{"compound": "Pb4SnS2Se3", "space_group": "R-3m", "method": "PBEsol", "unit-cell volume (hexagonal axes, Z = 3) [Å³]": 806.6}
{"compound": "CuMn2O5", "space_group": "C2/c", "method": "r²SCAN+U", "unit cell volume [Å³]": 309.1, "number of atoms in the cell": 32, "volume per atom [Å³]": 9.660}
{"compound": "ZnHg3S2Te2", "space_group": "R3m", "method": "HISS", "volume of the conventional unit cell (hexagonal axes) [Å³]": 680.3, "number of formula units Z": 3}
{"compound": "LaAgZnSb2", "space_group": "P3m1", "method": "PET-MAD-S 1.6 (machine-learned potential)", "volume of the conventional unit cell (5 atoms) [Å³]": 135.1, "volume per atom [Å³]": 27.03}
{"compound": "NbRu5C4", "space_group": "P4/mmm", "method": "PBEsol", "unit cell volume [Å³]": 106.4, "number of atoms in the cell": 10}
{"compound": "Ge2Bi2Po3Te2", "space_group": "P-3m1", "method": "r²SCAN+D4", "volume of the conventional unit cell (9 atoms) [Å³]": 294.0}
{"compound": "Ta3VO8", "space_group": "Cm", "method": "r2SCAN", "unit cell volume (24 atoms) [Å³]": 313.9, "volume per atom [Å³]": 13.08}
{"compound": "BaAu2Zn3", "space_group": "C2/m", "method": "r2SCAN", "conventional cell volume [Å³]": 522.2, "number of atoms in the cell": 24, "volume per atom [Å³]": 21.76}
{"compound": "Sr2FeTiO6", "space_group": "C2/m", "method": "r2SCAN", "volume of the conventional unit cell (40 atoms) [Å³]": 493.6}
{"compound": "MgZnS2", "space_group": "I-42d", "method": "PBEsol", "cell volume [Å³]": 333.5, "number of atoms in the cell": 16}
{"compound": "ScAlCO", "space_group": "P6_3mc", "method": "rev-vdW-DF2", "unit-cell volume (Z = 2) [Å³]": 92.96}
{"compound": "marcasite-type ruthenium diphosphide", "method": "BEEF-vdW", "unit cell volume (6 atoms) [Å³]": 88.74}
{"compound": "In2CS", "space_group": "P3m1", "method": "MACE-MPA-0 (machine-learned potential)", "volume of the conventional unit cell (4 atoms) [Å³]": 83.97}
{"compound": "Mg5SeTe4", "space_group": "I-4m2", "method": "PBEsol", "volume of the unit cell [Å³]": 635.9, "number of formula units Z": 2}
{"compound": "TaTi", "space_group": "Pm-3m", "method": "MACE-MPA-0 (machine-learned potential)", "unit cell volume [Å³]": 34.71, "number of atoms in the cell": 2}
{"compound": "stannite-type Cu2CdSiTe4", "method": "HSE06", "volume of the conventional unit cell (Z = 2) [Å³]": 451.7}
{"compound": "CsRbK2S2", "space_group": "P4mm", "method": "r²SCAN+D3(BJ)", "unit-cell volume [Å³]": 202.8, "number of formula units Z": 1}
{"compound": "Ag2AuTlTiS4", "space_group": "P-42m", "method": "TPSS", "unit cell volume (Z = 1) [Å³]": 234.9, "volume per atom [Å³]": 26.10}
{"compound": "Cr3B4", "space_group": "Immm", "method": "LDA", "unit cell volume [Å³]": 106.3, "number of atoms in the cell": 14}
{"compound": "HfTiC2", "space_group": "R-3m", "method": "r2SCAN", "conventional cell volume (hexagonal axes) [Å³]": 136.1, "number of atoms in the cell": 12}
{"compound": "Hg2Br3F", "space_group": "C2/m", "method": "r²SCAN+rVV10", "volume of the conventional unit cell (Z = 4) [Å³]": 709.4, "volume per atom [Å³]": 29.56}
{"compound": "Pt8Ge", "space_group": "I4/mmm", "method": "MACE-MPA-0 (machine-learned potential)", "cell volume (18 atoms) [Å³]": 279.8}
{"compound": "NaCo2CrS4", "space_group": "R-3m", "method": "r2SCAN", "volume of the unit cell (hexagonal axes) [Å³]": 431.5, "number of formula units Z": 3}
{"compound": "rock-salt InN", "space_group": "Fm-3m", "method": "PBEsol", "volume of the conventional unit cell [Å³]": 100.4, "number of formula units Z": 4}
{"compound": "YSc2InN4", "space_group": "P4mm", "method": "r2SCAN", "volume of the unit cell [Å³]": 101.2, "number of formula units Z": 1}
{"compound": "soda niter (sodium nitrate)", "method": "PBE", "unit cell volume (hexagonal axes, Z = 6) [Å³]": 393.3}
{"compound": "CsNdS2", "space_group": "P6_3/mmc", "method": "PBEsol", "unit cell volume [Å³]": 236.7, "number of atoms in the cell": 8}
{"compound": "InGa3Al2As6", "space_group": "Cm", "method": "PBE", "cell volume [Å³]": 590.0, "number of formula units Z": 2}
{"compound": "Zn2SnO4", "space_group": "P4122", "method": "r²SCAN+rVV10", "volume of the conventional unit cell [Å³]": 322.0, "number of formula units Z": 4}
{"compound": "Ge3Si", "space_group": "Pmn2_1", "method": "RPBE", "unit cell volume [Å³]": 192.8, "number of formula units Z": 2}
{"compound": "Ti6Al7", "space_group": "R-3m", "method": "r2SCAN", "conventional cell volume (hexagonal axes) [Å³]": 626.3, "number of atoms in the cell": 39}
{"compound": "Nb4Mo3Ru", "space_group": "Pmmm", "method": "r2SCAN", "volume of the unit cell (Z = 1) [Å³]": 131.7}